Calculated properties

NbTiZn (space group No. 129) was studied in r²SCAN, where its volume-normalized absorption cross section of a small nanosphere in water (400–700 nm) equals 13 μm²/μm³ and its volume-normalized absorption cross section of a small nanosphere in water (700–1350 nm) equals 3.1 μm²/μm³.

Within HSE06, CrRu2Sn (space group Fm-3m) (remark: not the ground state) is found to have a net spin moment of 0.53 Bohr magnetons per atom.

Na3O6SbSr2 (space group No. 12) was studied in r²SCAN, where its compression modulus equals 67 GPa.

Pnma Ca2Si(011) on P21/m ZrS3(001) was studied in r2SCAN+rVV10, where its work of separation equals 1.62 J m-2, its shortest film–substrate distance equals 2.66 Å and its interface dipole barrier equals -2.64 eV.

Ba3Hf2O9Sn (space group No. 164) was studied in PBEsol, where its elastic tensor component C33 equals 287.8 GPa, its elastic tensor component C44 equals 106.5 GPa, its Hill-averaged Poisson ratio equals 0.246, its isotropic aggregate VP equals 6.098 km/s, its aggregate shear-wave velocity VS equals 3.541 km/s and its θD from elastic constants equals 482.8 K.

Within rVV10, AsITe (space group No. 186) is found to have a lowest optical-branch frequency at the BZ center (negative for an imaginary mode) of 22.18 1/cm.

Within r²SCAN, Co2CuNi4 (space group No. 166) is found to have a G of 94.8 GPa, an elastic modulus of 247 GPa, a Poisson's ratio ν of 0.31, a volumetric mass density of 9.23 g/cc, a bulk modulus (K) of 211 GPa and a universal elastic anisotropy index of 1.4.

Within r²SCAN, KZnPuO5 (space group C2/c) is found to have a me* (6° from [001]) of 1.4 m0, a me* along b of 4.3 m0 and a me* at 6° from the (100) plane normal of 5.4 m0.

Within r2SCAN+U, BaCaFe4O8 (space group No. 162) is found to have a compression modulus of 103 GPa.

Within r²SCAN, O7P2SnZn (space group No. 2) (at a temperature of 300 K) is found to have a lattice thermal conductivity of 1.5 W/m-K, an isotopically pure lattice thermal conductivity of 1.5 W/m-K, a polycrystalline lattice thermal conductivity (100 nm grain size) of 1.2 W/m-K, a lattice thermal diffusivity αL of 0.74 mm²/s, an isochoric heat capacity per unit volume of 2.00 MJ/(m³ K) and an anharmonic linewidth/frequency (heat-capacity-weighted, %) of 3.8.

Within r²SCAN, La4MgPt (space group No. 216) is found to have a number of electrons per f.u. not assigned to any atom of 0.06.

Within r²SCAN, Sb2ScYZr2 (space group No. 107) is found to have an interband contribution to ε2 at 0.5 eV of 50, an interband contribution to ε2 at 0.75 eV of 42, an interband contribution to ε2 at 1 eV of 20, an interband contribution to ε2 at 1.25 eV of 17, an interband contribution to ε2 at 1.5 eV of 17 and an interband contribution to ε2 at 2 eV of 13.

Within r2SCAN+rVV10, the Rh (111)–BaWO4 (101) interface is found to have an interfacial spacing d of 2.26 Å.

Within r2SCAN+rVV10 with HSE06 band edges, P21/m HfS3(001) on P42/mnm MgF2(110) is found to have a valence band offset (HfS3 relative to MgF2) of 4.71 eV and a conduction band offset (HfS3 relative to MgF2) of -2.98 eV.

Fe2O24P6SbTi3 (space group No. 1) was studied in r2SCAN+U, where its average volume per atom equals 12.4 Å^3/atom.

Experimentally, Ni2NbSn (Fm-3m) has a = 6.162 Å (AlCu2Mn type, powder). Ni2NbSn (space group Fm-3m) was studied in optB86b-vdW, where its lattice parameter along the a axis equals 6.158 Å.

Within r2SCAN+rVV10, BiPb2Se6Tl3 (space group No. 12) is found to have a plasma energy of 3.42 eV, an rms electron group velocity at EF of 5.32 ×10⁵ m/s, a ρλ of 23.6 ×10⁻¹⁶ Ω m², a minimum unscreened plasma frequency of 3.34 eV, a maximum plasma frequency of 3.49 eV and a product of resistivity and electron mean free path along the most favourable axis of 22.3 ×10⁻¹⁶ Ω m².

C26H20Mn2N4O12P2 (space group No. 2) was studied in HSE06, where its computed bandgap energy equals 2.88 eV.

digallium pentatelluride (space group No. 12) was studied in r2SCAN+rVV10, where its rms vibrational amplitude of gallium along a single axis at T = 298 K equals 0.129 Å and its rms vibrational amplitude of tellurium along a single axis at T = 298 K equals 0.129 Å.

Within r²SCAN, Cu3La2RhSn4 (space group No. 115) is found to have an average QTAIM charge of La of 1.54 e, an average QTAIM charge of Rh of -0.98 e, an average QTAIM charge of Cu of -0.43 e and an average QTAIM charge of Sn of -0.20 e.

Within r²SCAN, GdO12Tc3 (space group No. 161) is found to have a local magnetic moment on Gd of 6.85 μ_B.

Within HSE06, B3N6NaSr4 (space group No. 229) is found to have a computed minimum vertical gap between the valence and conduction bands of 3.99 eV and a computed energy gap including spin-orbit interaction of 3.11 eV.

Ba4Nb3O12V (space group No. 229) was studied in r2SCAN+U, where its computed bandgap energy equals 0.00 eV.

AlGa2RhSc4 (space group No. 166) was studied in r²SCAN, where its compression modulus equals 96 GPa.